[r2SCAN+rVV10] Ca3Ga2N4 (C2/c): formation energy = -0.99 eV per atom
[GGA-PBEsol] Ca2Ge2Bi (P4/mbm): formation energy = -0.63 eV per atom
[r2SCAN+rVV10] Zn12As2S15 (Cm): formation energy = -0.79 eV per atom
[BEEF-vdW] Sr2ZnMoN4 (P21/m): formation energy = -0.73 eV per atom
[GGA-PBE] CuIr (P4/mmm), SL with (m, n) = (3, 3): formation energy = 0.04 eV per atom
[r2SCAN+rVV10] molybdenum(IV) fluoride (Fddd): formation energy = -2.63 eV per atom
[LDA] In2NbS2 (R3m): formation energy = -0.81 eV per atom
[GGA-PBE] disilicon dinitride oxide (Cmc21): formation energy = -1.61 eV per atom; vs experiment: formation enthalpy -887.5 kJ/mol (sinoite, 298.15 K)
[rev-vdW-DF2] S5O4 (P1): formation energy = -0.56 eV per atom
[SevenNet-0 (machine-learned potential)] NaZnSb (P4/nmm): formation energy = -0.32 eV per atom
[HSEsol] K2BrCl (Cmc21): formation energy = -1.97 eV per atom
[r²SCAN] CaGeSe2 (R-3m): formation energy = -1.16 eV per atom